When Zr<sub>2</sub>GaBi (Amm2, no. 38) is calculated with PET-OMAD-S (machine-learned potential), the unit-cell volume is 172.2 Å³ and the number of atoms in the cell is 8.

We ran DFT-PBEsol on ScAl<sub>3</sub>O<sub>6</sub> (R3, no. 146) and found that its unit-cell volume (hexagonal axes) is 277.3 Å³ and its number of atoms in the cell is 30.

We ran DFT-r2SCAN on Na<sub>2</sub>ZrGe<sub>2</sub>O<sub>7</sub> (P-1, no. 2) and found that its unit-cell volume is 322.8 Å³ and its number of atoms in the cell is 24.

When Sn<sub>3</sub>Si (Imm2, no. 44) is calculated with SevenNet-l3i5+D3(BJ) (machine-learned potential), the unit-cell volume is 488.8 Å³, the number of formula units Z is 4 and the volume per atom is 30.55 Å³.

We ran r2SCAN+rVV10 on C<sub>6</sub>H<sub>10</sub>O<sub>2</sub>N<sub>2</sub>·H<sub>2</sub>O (P-1, no. 2) and found that its unit-cell volume is 368.9 Å³ and its number of atoms in the cell is 46.

We ran DFT-PBEsol on the cesium erbium selenide CsErSe2 (R-3m) and found that its unit-cell volume (hexagonal axes, Z = 3) is 375.7 Å³.

We ran DFT-PBEsol on SrRh2As2 (I4/mmm) and found that its unit-cell volume (10 atoms) is 192.5 Å³.

We ran rVV10 on Pd<sub>4</sub>SeS<sub>7</sub> (P3m1, no. 156) and found that its unit-cell volume (12 atoms) is 223.7 Å³ and its volume per atom is 18.64 Å³.

When NaLuO<sub>2</sub> (R-3m, no. 166) is calculated with DFT-r2SCAN, the unit-cell volume (hexagonal axes) is 156.6 Å³ and the number of atoms in the cell is 12.

When Ca<sub>2</sub>RuH<sub>6</sub> (Fm-3m, no. 225) is calculated with DFT-r2SCAN, the unit-cell volume (36 atoms) is 371.2 Å³.

When SnC<sub>6</sub>Si (Amm2, no. 38) is calculated with r2SCAN+rVV10, the unit-cell volume is 251.4 Å³ and the number of formula units Z is 2.

We ran DFT-r2SCAN on SrTaIr (P4/nmm, no. 129) and found that its unit-cell volume is 154.2 Å³ and its number of atoms in the cell is 6.

We ran r2SCAN+rVV10 on IO2F (P212121) and found that its unit-cell volume (Z = 4) is 227.0 Å³ and its volume per atom is 14.19 Å³.

We ran r2SCANh on Y<sub>5</sub>GaSe<sub>5</sub> (C2/m, no. 12) and found that its unit-cell volume is 586.5 Å³, its number of formula units Z is 2 and its volume per atom is 26.66 Å³.

When delta-WN (P-6m2) is calculated with DFT (LDA), the unit-cell volume (Z = 1) is 19.66 Å³.

When CaMn<sub>2</sub>As<sub>2</sub> (P-3m1, no. 164) is calculated with DFT-PBE, the unit-cell volume is 104.3 Å³ and the number of formula units Z is 1.

When SiSn (P6<sub>3</sub>/mmc, no. 194) is calculated with DFT-r2SCAN, the unit-cell volume is 90.02 Å³, the number of atoms in the cell is 4 and the volume per atom is 22.51 Å³.

When Hf<sub>2</sub>ZrTiO<sub>8</sub> (Cmm2, no. 35) is calculated with PET-OMAD-S (machine-learned potential), the unit-cell volume is 286.2 Å³ and the number of atoms in the cell is 24.

When zinc-blende SiGe is calculated with GFN1-xTB (tight binding), the unit-cell volume is 185.1 Å³, the number of formula units Z is 4 and the volume per atom is 23.14 Å³.

We ran SCAN on Li<sub>2</sub>MgMnPd<sub>4</sub> (R-3m, no. 166) and found that its unit-cell volume (hexagonal axes, Z = 3) is 335.8 Å³ and its volume per atom is 13.99 Å³.

When fcc Pt is calculated with DFT-PBEsol, the unit-cell volume (4 atoms) is 59.77 Å³.

When TmRu<sub>2</sub>Si<sub>2</sub> (I4/mmm, no. 139) is calculated with DFT-r2SCAN, the unit-cell volume (Z = 2) is 162.1 Å³.

We ran rigid-ion Morse (force field) on Ba<sub>2</sub>SrZr<sub>3</sub>O<sub>9</sub> (P4/mmm, no. 123) and found that its unit-cell volume (Z = 1) is 219.7 Å³ and its volume per atom is 14.64 Å³.

We ran DFT-r2SCAN on Mg<sub>4</sub>SnGeO<sub>8</sub> (P3m1, no. 156) and found that its unit-cell volume is 161.3 Å³ and its number of formula units Z is 1.